First-principles data

monoclinic AgGaMgSe3 (Cm) / DFT-r2SCAN / Kurtz–Perry effective second-harmonic generation coefficient d_KP: 24.5 pm/V / maximum second-order NLO coefficient d for co-polarized fundamental and SH waves: 44.4 pm/V / Miller's delta: 0.164 pm/V
triclinic BaGa2GeS6 (P1) / DFT-r2SCAN / Kurtz–Perry effective second-harmonic generation coefficient d_KP: 12.9 pm/V / maximum second-order NLO coefficient d for co-polarized fundamental and SH waves: 19.8 pm/V / Miller's delta: 0.164 pm/V
monoclinic ordered Sn0.25Ge0.75Se (Pm) / DFT-r2SCAN / Kurtz–Perry effective second-harmonic generation coefficient d_KP: 54.7 pm/V / maximum second-order NLO coefficient d for co-polarized fundamental and SH waves: 91.1 pm/V / Miller's delta: 0.028 pm/V
rhombohedral Lu4O9Sr3 (R32) / DFT-r2SCAN / Kurtz–Perry effective second-harmonic generation coefficient d_KP: 0.26 pm/V / maximum second-order NLO coefficient d for co-polarized fundamental and SH waves: 0.38 pm/V / Miller's delta: 0.013 pm/V
rhombohedral GeO12S3Zn (R3c) / DFT-r2SCAN / Kurtz–Perry effective second-harmonic generation coefficient d_KP: 0.67 pm/V / maximum second-order NLO coefficient d for co-polarized fundamental and SH waves: 0.84 pm/V / Miller's delta: 0.144 pm/V
Sr3Ga3SbSi2O14 (P321) / DFT-r2SCAN / Kurtz–Perry effective second-harmonic generation coefficient d_KP: 0.59 pm/V / maximum second-order NLO coefficient d for co-polarized fundamental and SH waves: 0.85 pm/V / Miller's delta: 0.064 pm/V
orthorhombic Cu2S4TaTl (Ama2) / DFT-r2SCAN / Kurtz–Perry effective second-harmonic generation coefficient d_KP: 16.7 pm/V / maximum second-order NLO coefficient d for co-polarized fundamental and SH waves: 25.4 pm/V / Miller's delta: 0.134 pm/V
tetragonal BiCu2O2S2Y (P4mm) / DFT-r2SCAN / Kurtz–Perry effective second-harmonic generation coefficient d_KP: 42.8 pm/V / maximum second-order NLO coefficient d for co-polarized fundamental and SH waves: 45.9 pm/V / Miller's delta: 0.106 pm/V
Cs3B6H12Se4Br (P63mc) / DFT-r2SCAN / Kurtz–Perry effective second-harmonic generation coefficient d_KP: 0.49 pm/V / maximum second-order NLO coefficient d for co-polarized fundamental and SH waves: 1.18 pm/V / Miller's delta: 0.054 pm/V
KBPO4F (Cc) / DFT-r2SCAN / Kurtz–Perry effective second-harmonic generation coefficient d_KP: 0.47 pm/V / maximum second-order NLO coefficient d for co-polarized fundamental and SH waves: 0.70 pm/V / Miller's delta: 0.243 pm/V
CuCo4GaS8 (F-43m) / DFT-r2SCAN / Kurtz–Perry effective second-harmonic generation coefficient d_KP: 23.3 pm/V / maximum second-order NLO coefficient d for co-polarized fundamental and SH waves: 31.9 pm/V / refractive index: 3.743 / Miller's delta: 0.011 pm/V
majindeite (Mg2Mo3O8) / DFT-r2SCAN / Kurtz–Perry effective second-harmonic generation coefficient d_KP: 6.95 pm/V / maximum second-order NLO coefficient d for co-polarized fundamental and SH waves: 8.26 pm/V / Miller's delta: 0.074 pm/V